DFT results

Crystal; Symmetry; Functional; Remark; Magnetic moment [μB per formula unit]
Cs₃Na₂TlV₂O₈; No. 6; r2SCAN; -; 0.00
Ni₂AlSi₃; No. 115; r2SCAN; -; 0.00
ZrRuO₄; No. 2; r2SCAN; -; 0.05
LiNi₅; No. 189; LDA; another spin order may be lower; 2.45
V₁₅IrB₁₆; No. 25; r2SCAN; -; 0.00
NiHf₃S₆; No. 157; r2SCAN; -; 0.00
Be₂SeS; No. 160; HSE06; -; 0.00
Co₂CuSnGe; No. 187; r2SCAN+rVV10; -; 0.00
Na2SrHgSb2; Pmc21; r2SCAN; -; 0.00
Ca₄Fe₃CrO₁₀; No. 14; r2SCAN+U; -; 0.00
FeCoNi2; Pmmm; LDA; another spin order may be lower; 5.40
Ca₈Sb₄H₂IBr; No. 97; r2SCAN; -; 0.00
KAgF4; I4/mcm; r2SCAN; -; 0.00
KInSe₂; No. 122; r2SCAN; -; 0.00
tantalum trialuminide; No. 166; r2SCAN; -; 0.00
Rb₃AlC₈Cl₆; No. 1; r2SCAN+rVV10; -; 0.00